Formula, Space group, Functional, Result
La2PdAl, No. 123, r²SCAN, electric field gradient (EFG) Vzz at lanthanum nuclei -0.80 ×10²¹ V/m²; La-site field-gradient asymmetry parameter 0.00; magnitude of the La quadrupole coupling constant 4.00 MHz; frequency of the uppermost La NQR line 0.858 MHz; electric field gradient (EFG) Vzz at palladium nuclei -0.71 ×10²¹ V/m²; Pd-site field-gradient asymmetry parameter 0.00
MnPt5Ge, No. 123, r²SCAN, electric field gradient (EFG) Vzz at manganese nuclei -0.24 ×10²¹ V/m²; Mn-site field-gradient asymmetry parameter 0.00; magnitude of the Mn quadrupole coupling constant 1.95 MHz; frequency of the uppermost Mn NQR line 0.584 MHz; Ge-site field-gradient asymmetry parameter 0.00
Ta2Se8I, I422, r2SCAN+rVV10, electric field gradient (EFG) Vzz at iodine nuclei -30.6 ×10²¹ V/m²; I-site field-gradient asymmetry parameter 0.00; magnitude of the I quadrupole coupling constant 509 MHz; frequency of the uppermost I NQR line 153 MHz
Fe2CoCuN, No. 123, r²SCAN, electric field gradient (EFG) Vzz at iron nuclei -7.09 ×10²¹ V/m²; Fe-site field-gradient asymmetry parameter 0.76; electric field gradient (EFG) Vzz at cobalt nuclei -4.23 ×10²¹ V/m²; Co-site field-gradient asymmetry parameter 0.00; magnitude of the Co quadrupole coupling constant 42.9 MHz; frequency of the uppermost Co NQR line 9.20 MHz
Pd5TlTe, P4/mmm, r²SCAN, electric field gradient (EFG) Vzz at thallium nuclei -1.90 ×10²¹ V/m²; Tl-site field-gradient asymmetry parameter 0.00; electric field gradient (EFG) Vzz at tellurium nuclei 5.10 ×10²¹ V/m²; Te-site field-gradient asymmetry parameter 0.00
HfZrTiRh, Imm2, r²SCAN, electric field gradient (EFG) Vzz at rhodium nuclei 6.10 ×10²¹ V/m²; Rh-site field-gradient asymmetry parameter 0.27
Cs2V2O5, No. 12, r2SCAN+U, electric field gradient (EFG) Vzz at cesium nuclei 9.03 ×10²¹ V/m²; Cs-site field-gradient asymmetry parameter 0.63; magnitude of the Cs quadrupole coupling constant 0.749 MHz; frequency of the uppermost Cs NQR line 0.154 MHz; electric field gradient (EFG) Vzz at vanadium nuclei 8.67 ×10²¹ V/m²; V-site field-gradient asymmetry parameter 0.62
C10H9F2N3O, No. 2, r2SCAN+rVV10, electric field gradient (EFG) Vzz at oxygen nuclei -12.5 ×10²¹ V/m²; O-site field-gradient asymmetry parameter 0.69; magnitude of the O quadrupole coupling constant 7.72 MHz; frequency of the uppermost O NQR line 2.15 MHz
ZrZn3, No. 59, r²SCAN, electric field gradient (EFG) Vzz at zirconium nuclei -3.71 ×10²¹ V/m²; Zr-site field-gradient asymmetry parameter 0.46; magnitude of the Zr quadrupole coupling constant 15.8 MHz; frequency of the uppermost Zr NQR line 4.55 MHz
Sr3RhAu2, No. 62, r²SCAN, electric field gradient (EFG) Vzz at rhodium nuclei 5.31 ×10²¹ V/m²
TaMnAl, No. 166, r²SCAN, electric field gradient (EFG) Vzz at manganese nuclei -3.05 ×10²¹ V/m²; Mn-site field-gradient asymmetry parameter 0.17; magnitude of the Mn quadrupole coupling constant 24.3 MHz; frequency of the uppermost Mn NQR line 7.26 MHz
Ca3Rh4P4, No. 217, r²SCAN, electric field gradient (EFG) Vzz at phosphorus nuclei -4.62 ×10²¹ V/m²; P-site field-gradient asymmetry parameter 0.00
Mg2CuAg, No. 123, r²SCAN, electric field gradient (EFG) Vzz at magnesium nuclei 0.05 ×10²¹ V/m²; Mg-site field-gradient asymmetry parameter 0.00; magnitude of the Mg quadrupole coupling constant 0.222 MHz; frequency of the uppermost Mg NQR line 0.067 MHz; electric field gradient (EFG) Vzz at copper nuclei 0.60 ×10²¹ V/m²; Cu-site field-gradient asymmetry parameter 0.00
Y3MgRhIr2Sn2, Amm2, r²SCAN, electric field gradient (EFG) Vzz at tin nuclei 4.42 ×10²¹ V/m²; Sn-site field-gradient asymmetry parameter 0.07
FeCu3, No. 166, r²SCAN, electric field gradient (EFG) Vzz at iron nuclei 5.44 ×10²¹ V/m²; Fe-site field-gradient asymmetry parameter 0.00
MgAlVO4, No. 74, r2SCAN+U, electric field gradient (EFG) Vzz at magnesium nuclei 0.43 ×10²¹ V/m²; Mg-site field-gradient asymmetry parameter 0.39; magnitude of the Mg quadrupole coupling constant 2.05 MHz; frequency of the uppermost Mg NQR line 0.598 MHz; electric field gradient (EFG) Vzz at aluminum nuclei 0.32 ×10²¹ V/m²; Al-site field-gradient asymmetry parameter 0.50